First-principles data

Ag2CuHgAs2S6 (P1) was studied in DFT (r2SCAN), where its volume of the unit cell equals 253.9 Å³ and its number of formula units Z equals 1. SnAu2BaSe2S2 (No. 5) was studied in DFT (PBEsol), where its volume of the conventional unit cell equals 430.2 Å³ and its number of formula units Z equals 2. Bi2CoTi4 (No. 140) was studied in DFT (r2SCAN), where its unit cell volume (28 atoms) equals 540.4 Å³. GaSc2Y2N5 (No. 71) was studied in PET-OMAD-S (machine-learned potential), where its conventional cell volume equals 244.8 Å³ and its number of formula units Z equals 2. Zn4Pt2Hf (No. 139) was studied in DFT (r2SCAN), where its unit cell volume equals 213.9 Å³ and its number of formula units Z equals 2. Within DFT (r2SCAN), Hg3MgS4 (No. 215) is found to have a unit-cell volume (8 atoms) of 201.0 Å³. GaInSSe (R3m) was studied in SevenNet-0 (machine-learned potential), where its unit cell volume (hexagonal axes, 12 atoms) equals 280.0 Å³ and its volume per atom equals 23.34 Å³. Ga2CO (No. 160) was studied in DFT (PBEsol), where its cell volume V (hexagonal axes, Z = 3) equals 148.0 Å³ and its volume per atom equals 12.33 Å³. Within DFT (r2SCAN), IrRhMnZr (No. 216) is found to have a conventional cell volume (16 atoms) of 256.5 Å³. Within vdW-DF3-opt2, NbSe (No. 129) is found to have a unit-cell volume of 73.08 Å³, a number of formula units Z of 2 and a volume per atom of 18.27 Å³. Within r2SCAN+rVV10, C4O2N10 (P212121) is found to have a unit cell volume of 761.6 Å³ and a number of atoms in the cell of 64. Within DFT (r2SCAN), CuZr2Sb3 (No. 115) is found to have a volume of the unit cell (6 atoms) of 133.1 Å³ and a volume per atom of 22.18 Å³. Within DFT (r2SCAN), Li2Pt (P6/mmm) is found to have a conventional cell volume (3 atoms) of 39.96 Å³. Within r2SCAN+D3(BJ), WMoSe4 (No. 187) is found to have a unit cell volume (6 atoms) of 123.0 Å³. Pb2ZnCdAs4 (No. 82) was studied in PET-OMAD-S (machine-learned potential), where its conventional cell volume equals 445.3 Å³ and its number of atoms in the cell equals 16. AlPSe2S2 (No. 5) was studied in hybrid DFT (HSE06), where its unit cell volume (Z = 2) equals 408.1 Å³. Au2Ho (No. 139) was studied in DFT (r2SCAN), where its conventional cell volume (Z = 2) equals 126.7 Å³ and its volume per atom equals 21.11 Å³. Within r2SCAN+rVV10, SnKCl3 (No. 11) is found to have a unit-cell volume (Z = 2) of 296.8 Å³. Zr3HfSe8 (No. 164) was studied in MACE-MPA-0+D3(BJ) (machine-learned potential), where its unit cell volume (12 atoms) equals 292.8 Å³. Within DFT (r2SCAN), TcLuBa2O6 (No. 225) is found to have a cell volume (40 atoms) of 571.2 Å³. Within DFT (PBE), In3B3P4As2 (No. 8) is found to have a cell volume V (24 atoms) of 467.2 Å³. Within DFT (LDA), In4PSb3 (No. 115) is found to have a unit cell volume of 250.9 Å³ and a number of formula units Z of 1. HgCd4SeTe4 (No. 44) was studied in Stillinger-Weber (force field), where its cell volume (20 atoms) equals 653.2 Å³ and its volume per atom equals 32.66 Å³. Within DFT (PBEsol), Al5AgPd4 (No. 123) is found to have a unit cell volume (Z = 1) of 144.3 Å³. Ga2Zn2S5 (No. 164) was studied in DFT (LDA), where its unit cell volume (9 atoms) equals 150.0 Å³. Within SevenNet-l3i5+D3(BJ) (machine-learned potential), Ti2CaBaO6 (No. 123) is found to have a unit-cell volume of 121.8 Å³, a number of atoms in the cell of 10 and a volume per atom of 12.18 Å³. Within r2SCAN-L, Ga3AlN2As2 (No. 156) is found to have a conventional cell volume (8 atoms) of 134.8 Å³. Within r2SCAN+rVV10, GdIBr (P-3m1) is found to have a volume of the unit cell (6 atoms) of 198.5 Å³. Within r2SCAN+rVV10, Bi4Au4Ba (No. 137) is found to have a conventional cell volume (18 atoms) of 501.3 Å³ and a volume per atom of 27.85 Å³. Within hybrid DFT (HSE06), Rh4Co6NiRu (P-1) (remark: doubtful) is found to have a unit cell volume (Z = 1) of 156.6 Å³. Within HSEsol, Bi2BaLi4 (No. 166) is found to have a unit cell volume (hexagonal axes) of 530.2 Å³ and a number of formula units Z of 3. SnSrNa2Cl6 (No. 146) was studied in PET-OMAD-S (machine-learned potential), where its unit-cell volume (hexagonal axes, 30 atoms) equals 834.5 Å³.